Crystal; Space group; Method; Result
Pd6Au2Al; C2/m; DFT-r2SCAN; volume of the conventional unit cell (18 atoms) 275.6 Å³
CuAgZn2; I4/mmm; DFT-r2SCAN; "unit cell volume 224.6 Å³; number of atoms in the cell 16"
ZnSiN2; P-6m2; PBEsol+D3(BJ); "unit cell volume 44.61 Å³; number of atoms in the cell 4"
BiGaN2; P-4m2; DFT (LDA); "volume of the conventional unit cell 61.46 Å³; number of atoms in the cell 4"